DFT results

Q: What does DFT-r2SCAN give for orthorhombic TlZn₂F₅ (Cmcm, No. 63)?
A: The unit-cell volume is 449.9 Å³ and the number of formula units Z is 4.

Task: estimate the MS-B86bl result for cubic Cs₂WI₆ (Fm3̄m, No. 225).
Answer: unit-cell volume (Z = 4) 1816 Å³